Calculated properties

r2SCAN+rVV10 gives C3H3N3S3 (space group P-1, #2) an average C Bader charge of 0.66 e, an average H Bader charge of 0.50 e, an average N Bader charge of -1.32 e and an average S Bader charge of 0.16 e.

r2SCAN+rVV10, against HSE06's band edges gives Ge incorporated on the Te sublattice in Se1 Te4 Zn5 (space group P3m1, #156) an acceptor ionization energy ΔEA from the valence band edge of 0.59 eV and a depth of the deepest CTL from the closest band edge of 0.59 eV.

r2SCAN meta-GGA predicts that Ag1 Ba1 Zn1 (space group P63/mmc, #194) (remark: metallic, and in good metals electrons carry most of the heat) has a B/G of 4.02, a longitudinal wave speed cL of 2.77 km/s, a vt of 1.20 km/s, a mean sound velocity vm of 1.35 km/s, a Debye temperature of 131 K and a κph,min of 0.31 W/m·K.

r2SCAN meta-GGA gives Mn8 Nb3 Sn4 Ta1 (space group Pm-3m, #221) a magnetic moment per atom of 1.36 μB per atom.

r2SCAN meta-GGA gives Ba1 Ga1 Mn1 Pd1 (space group R3m, #160) an atomic volume of 25.0 Å3/atom.

r2SCAN meta-GGA predicts that Bi2 S3 (space group Pccn, #56) (+2.4% biaxial strain in (001), no Poisson relaxation) has an E(ε) − E(0) of 3.806 meV per atom and an avg. in-plane stress (+ = tension) of 0.849 GPa.

r2SCAN+SOC predicts that C5H4O4N2 (space group P21) has a bandgap (r2SCAN, SOC included) of 2.07 eV.

r2SCAN meta-GGA predicts that the B-O pair (B_{Ge}–O_{i}) in zinc-blende SiGe (space group F-43m, #216) (ordered alloy structure) has a binding energy (energy released on pairing) for B_{Ge} (q = -1) + O_{i} (q = 0) -> (B_{Ge}-O_{i}) (q = -1) of 0.78 eV.